Simulation summary

NbAu2Zn (Fm-3m) was studied in GGA-PBEsol, where its theoretical Eg equals 0.00 eV.
Within r2SCAN meta-GGA, Nb3MoRu (Cmcm, No. 63) is found to have a plasma energy of 4.73 eV, an rms electron group velocity at EF of 5.65 ×10⁵ m/s, a figure of merit ρ0λ of 14.0 ×10⁻¹⁶ Ω m², a lowest free-carrier plasma energy of 4.04 eV, a largest principal plasma frequency of 5.15 eV and a resistivity–mean free path product along the best axis of 12.3 ×10⁻¹⁶ Ω m².